Calculated properties

Within DFT (r2SCAN), PtCaOF2 (space group Pmmm) is found to have a cell volume (80 atoms) of 1076 Å³ and a volume per atom of 13.45 Å³.
ZnCd5SeS3Te2 (space group Cm) was studied in r2SCAN+D4, where its unit-cell volume equals 663.0 Å³ and its number of formula units Z equals 2.
Dy4Cr3Si6 (space group R-3m) was studied in DFT-PBE, where its unit-cell volume (hexagonal axes, Z = 3) equals 861.5 Å³.
Within DFT-PBEsol, ordered PbS0.75Te0.25 (space group Cmmm) is found to have a cell volume V (16 atoms) of 441.7 Å³.
In3Rh2Sc3 (space group P-62m) was studied in r2SCAN+SOC, where its conventional cell volume (8 atoms) equals 157.5 Å³ and its volume per atom equals 19.69 Å³.
Within DFT (r2SCAN), CuTmAsO (space group P4/nmm) is found to have a unit cell volume of 126.4 Å³, a number of atoms in the cell of 8 and a volume per atom of 15.80 Å³.
GeSiC2 (space group P-4m2) was studied in SevenNet-0+D3(BJ) (machine-learned potential), where its unit cell volume equals 44.51 Å³, its number of formula units Z equals 1 and its volume per atom equals 11.13 Å³.
NbSSe (space group R3m) was studied in PBE+D3(BJ), where its volume of the conventional unit cell (hexagonal axes) equals 177.1 Å³ and its number of formula units Z equals 3.
Au2Rb4O (space group C2/m) was studied in r2SCAN+D3(BJ), where its volume of the unit cell equals 444.7 Å³ and its number of formula units Z equals 2.
Zn6AgPd2 (space group P-62m) was studied in DFT (r2SCAN), where its volume of the conventional unit cell (9 atoms) equals 131.2 Å³.
Within AM05, InAuScLi (space group F-43m) is found to have a unit cell volume of 282.8 Å³ and a number of atoms in the cell of 16.
Within DFT (r2SCAN), Ga2PtSc (space group Cmcm) is found to have a cell volume V of 269.6 Å³ and a number of atoms in the cell of 16.
ordered Zn0.5Hg0.5S (space group P21/m) was studied in r2SCAN+rVV10, where its unit cell volume equals 185.4 Å³, its number of atoms in the cell equals 8 and its volume per atom equals 23.17 Å³.
Ag2CuPd3O6 (space group P2/m) was studied in hybrid DFT (HSE06), where its cell volume V equals 155.2 Å³ and its number of atoms in the cell equals 12.
InSrTlO4 (space group P21/m) was studied in DFT (r2SCAN), where its conventional cell volume equals 389.2 Å³, its number of formula units Z equals 4 and its volume per atom equals 13.90 Å³.
Within DFT (r2SCAN), MoBaS3 (space group Pm-3m) is found to have a unit-cell volume (5 atoms) of 110.2 Å³ and a volume per atom of 22.04 Å³.